| Formula | Functional | Conventional cell volume [Å³] | Number of formula units Z |
|---|---|---|---|
| cubic K2NaYF6 | r²SCAN | 664.8 | 4 |